DFT results

compound	space group	theory	result
O$_{13}$P$_{4}$W	P$\bar{1}$, no. 2	r²SCAN+rVV10	m*$_{h}$ (15° off [10$\bar{1}$]) 7.7 m_0; m* of holes at 31° from the a-axis 10 m_0; effective mass of holes at 18° to the b-axis 28 m_0
NiO$_{24}$P$_{6}$V$_{5}$	P1, no. 1	r²SCAN+U	effective mass of holes at 5° to the b-axis 9.0 m_0
Li(NH3)2Cl	C2/c	r²SCAN+rVV10	hole effective mass along c 1.3 m_0; m$_{h}$* normal to the bc plane 6.2 m_0; hole eff. mass (b direction) 12 m_0
Fr2LiH3	Cmcm	r²SCAN+rVV10	hole effective mass along c 1.9 m_0; hole eff. mass (b direction) 1.9 m_0; hole effective mass along the a axis 2.0 m_0
BaTm2CuO5	Pnma	DFT (r2SCAN)	hole effective mass along the a axis 9.7 m_0; hole eff. mass (b direction) 18 m_0; hole effective mass along c 29 m_0
AlBr$_{4}$Cu	P$\bar{4}$2c, no. 112	r²SCAN+rVV10	m$_{h}$ (∥ ab) 6.5 m_0; hole effective mass along c 3.4 m_0
BiCsSn	P6$_{3}$mc, no. 186	r²SCAN+rVV10	m$_{h}$ (∥ ab) 0.24 m_0; hole effective mass along c 0.14 m_0
Ra2SrTi3O9	Cmm2	DFT (r2SCAN)	hole effective mass along the a axis 1.1 m_0; hole eff. mass (b direction) 1.2 m_0
CNGS (Ca$_{3}$Ga$_{3}$NbO$_{14}$Si$_{2}$)	-	DFT (r2SCAN)	m$_{h}$ (∥ ab) 15 m_0; hole effective mass along c 4.4 m_0
CdCl$_{5}$InMn	C2/c, no. 15	r²SCAN+U+rVV10	m*$_{h}$ (6° off [101]) 1.4 m_0; hole eff. mass (b direction) 4.0 m_0; effective hole mass m$_{h}$ parallel to [10$\bar{1}$] 15 m_0
Tl2USnSe4	P2/m	r²SCAN+rVV10	hole eff. mass (b direction) 0.31 m_0; m*$_{h}$ (13° off [101]) 0.41 m_0; m*$_{h}$ (9° off [10$\bar{1}$]) 3.4 m_0
As$_{2}$CsGa$_{2}$O$_{7}$Rb	Imm2, no. 44	DFT (r2SCAN)	hole eff. mass (b direction) 1.1 m_0; hole effective mass along the a axis 9.3 m_0; hole effective mass along c 29 m_0
UO$_{2}$Br$_{2}$·3H$_{2}$O	P2$_{1}$/c, no. 14	r²SCAN+rVV10	m$_{h}$* normal to the bc plane 30 m_0; hole eff. mass (b direction) 32 m_0
Sr2CuO2I	R-3m	DFT (r2SCAN)	m$_{h}$ (∥ ab) 12 m_0
BaFe2(SeO3)4	P2/c	r²SCAN+U	m*$_{h}$ (6° off [10$\bar{1}$]) 3.6 m_0; m*$_{h}$ (16° off [101]) 9.2 m_0; hole eff. mass (b direction) 12 m_0
HfO$_{6}$Sr$_{2}$V	C2/m, no. 12	r²SCAN+U	hole eff. mass (b direction) 4.9 m_0; out-of-plane hole effective mass (⊥ ab) 7.1 m_0